DFT results

Task: estimate the r²SCAN result for Y3Au2HgIn3 (No. 189).
Answer: K_0 86 GPa